Calculations on neutral $\mathrm{Ar_{i}}$ in cubic antiperovskite Rb$_3$AuO (40-atom supercell, referenced to the pure elements) with PBEsol yield a defect formation energy of 0.7 eV. With r2SCAN, we obtain for a neutral Ti vacancy in Ba3Ti2O7 (Fmm2) (Ti-rich) a defect formation energy of 13.3 eV. With HSE06, we obtain for neutral $\mathrm{P_{B}}$ (site 1 of 4) in B$_4$P$_3$As (P3m1, trigonal) (32-atom supercell, referenced to the pure elements) (remark: doubtful: it includes the strain energy of another functional's geometry) a defect formation energy of 3.7 eV. With SCAN, we obtain for neutral $\mathrm{v_{Bi}}$ in Ti$_6$InBi intermetallic (Amm2, orthorhombic) (32-atom supercell, referenced to the pure elements) (remark: doubtful: it includes the strain energy of another functional's geometry) a defect formation energy of 3.9 eV. Calculations on a neutral Ni vacancy (next to 6 Fe, 4 Ni and 2 Si) in Fe5Ni6Si (C2/m) (24-atom cell, from the pure elements) with BEEF-vdW (remark: doubtful: it includes the strain energy of another functional's geometry) yield a defect formation energy of 1.5 eV. Calculations on neutral $\mathrm{v_{Ca}}$ (7-fold site) in calcium bismuth oxide Ca$_5$Bi$_3$O$_{12}$ (P$\bar{6}$2m, hexagonal) (40-atom supercell, referenced to the pure elements) with PBEsol yield a defect formation energy of 6.2 eV. With PET-OMat-S (machine-learned potential), we obtain for neutral $\mathrm{v_{La}}$ (4-fold site) in lanthanum tin oxide La$_3$SnO$_2$ (I4/mmm, tetragonal) (30-atom supercell, referenced to the pure elements) a defect formation energy of 0.0 eV. Calculations on a neutral Sc vacancy (site 2 of 2) in Sc2GeSe4 (R3m) (28-atom cell, from the pure elements) with LDA (remark: doubtful: it includes the strain energy of another functional's geometry) yield a defect formation energy of 4.3 eV. Calculations on a neutral Ta vacancy in Ta4AlGe (I422) (24-atom cell, from the pure elements) with r2SCAN+SOC (remark: doubtful: it includes the strain energy of another functional's geometry) yield a defect formation energy of 2.9 eV. Calculations on neutral $\mathrm{v_{Zr}}$ (site 2 of 2) in zirconium selenide ZrSe$_2$ (P6$_3$/mmc, hexagonal) (supercell of 36 atoms, under selenium-rich conditions) with rVV10 yield a defect formation energy of 0.9 eV. Calculations on neutral $\mathrm{v_{In}}$ in UPdIn intermetallic (P31m, trigonal) (27-atom supercell, referenced to the pure elements) with PBEsol yield a defect formation energy of 2.1 eV. Calculations on a neutral N vacancy in Al3SiCN3 (P3m1) (N-rich) with r2SCAN yield a defect formation energy of 6.3 eV. With r2SCAN+rVV10, we obtain for a neutral Mo vacancy in 2H-MoSe2 (P63/mmc) (Mo-rich) a defect formation energy of 6.1 eV. With HSE06, we obtain for a neutral W-on-Mo antisite in NbWMo2Si8 (I4/mmm) (24-atom cell, from the pure elements) (remark: doubtful: it includes the strain energy of another functional's geometry) a defect formation energy of 0.5 eV. Calculations on neutral $\mathrm{N_{P}}$ in Ga$_2$Al$_2$N$_3$P (R3m, rhombohedral) (32-atom supercell, referenced to the pure elements) with LDA (remark: doubtful: it includes the strain energy of another functional's geometry) yield a defect formation energy of -1.6 eV. Calculations on neutral $\mathrm{v_{Ir}}$ (site 1 of 2) in Mo$_{12}$Ir$_2$PtAl intermetallic (Pmm2, orthorhombic) (32-atom supercell, referenced to the pure elements) with PBEsol yield a defect formation energy of 3.3 eV. Calculations on a neutral Nb-on-S antisite (site 4 of 4) in HfZrNb2S8 (C2/m) (24-atom cell, from the pure elements) with r2SCAN+D3(BJ) yield a defect formation energy of 3.2 eV. With r2SCAN, we obtain for a neutral As-on-Ga antisite (next to 4 P) in Ga6P4SbAs (C222) (48-atom cell, from the pure elements) a defect formation energy of 2.6 eV. With r2SCAN, we obtain for neutral $\mathrm{v_{La}}$ in LaCuOSe (P4/nmm, tetragonal) (at the La-rich extreme) a defect formation energy of 8.4 eV. With PET-OMAD-S (machine-learned potential), we obtain for a neutral Cu-on-In antisite in CuIn2AsTe2 (I-4m2) (30-atom cell, from the pure elements) a defect formation energy of 1.0 eV. With r2SCAN, we obtain for a neutral In vacancy in Hf6PdIn2 (P-62m) (27-atom cell, from the pure elements) a defect formation energy of 2.8 eV. Calculations on neutral $\mathrm{v_{C}}$ in tantalum niobium carbide TaNbC (P3m1, trigonal) (27-atom supercell, referenced to the pure elements) with HSE06 (remark: doubtful: it includes the strain energy of another functional's geometry) yield a defect formation energy of 3.4 eV. Calculations on neutral $\mathrm{F_{i}}$ in magnesium nickel oxide MgNi$_2$O$_4$ (C2/m, monoclinic) (28-atom supercell, referenced to the pure elements) with PBEsol yield a defect formation energy of -1.5 eV. Calculations on neutral $\mathrm{Al_{i}}$ in ytterbium aluminum germanide YbAl$_2$Ge$_2$ (P$\bar{3}$m1, trigonal) (30-atom supercell, referenced to the pure elements) with PBEsol yield a defect formation energy of 1.3 eV.